DFT results

## YCu4Ag (F-43m)
r2SCAN results
conventional cell volume (24 atoms): 356.1 Å³
volume per atom: 14.84 Å³

## tetragonal TiW4 (I4/m)
r2SCAN results
conventional cell volume: 158.3 Å³
number of formula units Z: 2

## orthorhombic Cs2As3 (Fmmm)
AM05 results
conventional cell volume (40 atoms): 1626 Å³

## hexagonal SnCN2 (P63/mmc)
PET-MAD-S 1.6 (machine-learned potential) results
conventional cell volume: 131.7 Å³
number of formula units Z: 2

## LuBrI2 (P21/m)
vdW-DF-cx results
conventional cell volume: 283.6 Å³
number of formula units Z: 2

## Rb2TlSb (Fm-3m)
r²SCAN+rVV10 results
conventional cell volume (Z = 4): 615.0 Å³
volume per atom: 38.44 Å³

## trigonal SbGaN2 (P3m1)
PET-OMat-S (machine-learned potential) results
conventional cell volume: 68.85 Å³
number of formula units Z: 1

## MgSc2C2 (P-6m2)
PBEsol results
conventional cell volume (5 atoms): 76.83 Å³

## monoclinic In4GaBAs6 (Pm)
r2SCAN results
conventional cell volume: 297.2 Å³
number of formula units Z: 1

## Cu(HSO4)2 (P21/c)
r2SCAN results
conventional cell volume: 299.0 Å³
number of atoms in the cell: 26

## rhombohedral B2AlN3 (R3)
PET-OMat-S+D3(BJ) (machine-learned potential) results
conventional cell volume (hexagonal axes, 36 atoms): 265.5 Å³

## trigonal NiPTe (P3m1)
LDA results
conventional cell volume: 50.82 Å³
number of formula units Z: 1
volume per atom: 16.94 Å³

## monoclinic Al5GaP2As4 (Cm)
PET-OMat-S (machine-learned potential) results
conventional cell volume (24 atoms): 543.0 Å³

## triclinic Hg2Mg3ZnSe6 (P1)
PBEsol results
conventional cell volume (Z = 1): 316.2 Å³
volume per atom: 26.35 Å³

## cubic IrPTe (P213)
r2SCAN results
conventional cell volume (12 atoms): 223.0 Å³

## orthorhombic RbAuSe (Cmcm)
HSE06 results
conventional cell volume: 414.4 Å³
number of formula units Z: 4
volume per atom: 34.53 Å³

## orthorhombic molybdenum mononitride (Pnma)
r²SCAN+SOC results
conventional cell volume (Z = 4): 80.44 Å³
volume per atom: 10.05 Å³

## L10 NiPt (P4/mmm)
PET-OMat-S (machine-learned potential) results
conventional cell volume (2 atoms): 26.63 Å³

## tetragonal Au3SnSb2 (I4/mmm)
r2SCAN results
conventional cell volume: 278.7 Å³
number of formula units Z: 2
volume per atom: 23.23 Å³

## triclinic La3Th4Ga3 (P-1)
r2SCAN results
conventional cell volume (Z = 8): 2379 Å³
volume per atom: 29.74 Å³

## orthorhombic Ti5Ru6Al (Immm)
r2SCAN results
conventional cell volume (Z = 2): 341.3 Å³

## rhombohedral TlGa3AlAs5 (R3m)
GFN1-xTB (tight binding) results
conventional cell volume (hexagonal axes, Z = 3): 762.4 Å³
volume per atom: 25.41 Å³

## tetragonal Hg2GeSiAs4 (I-4)
r2SCAN results
conventional cell volume (16 atoms): 395.8 Å³

## trigonal Bi2B9S9 (P-3m1)
r²SCAN+rVV10 results
conventional cell volume: 1376 Å³
number of formula units Z: 4

## monoclinic BaHgF4 (C2/c)
r2SCAN results
conventional cell volume: 432.2 Å³
number of formula units Z: 4

## Fe8SeSTe6 (Amm2)
PET-OMat-S (machine-learned potential) results
conventional cell volume: 708.3 Å³
number of formula units Z: 2

## rhombohedral Hf3N2 (R3m)
PBE results
conventional cell volume (hexagonal axes, 15 atoms): 209.8 Å³

## monoclinic Ca3WInAs5 (Cm)
r2SCAN results
conventional cell volume: 4013 Å³
number of formula units Z: 16

## tetragonal Ti5Zn2Al (I4/mmm)
PBEsol results
conventional cell volume (16 atoms): 247.6 Å³
volume per atom: 15.48 Å³

## tetragonal GdPt3Si (P4/nmm)
PBE+U results
conventional cell volume (10 atoms): 188.8 Å³

## tetragonal Zr5CN4 (I4/m)
r2SCAN results
conventional cell volume (20 atoms): 245.2 Å³

## monoclinic Cs3KAu2P2 (Pm)
PBE0 results
conventional cell volume: 272.9 Å³
number of atoms in the cell: 8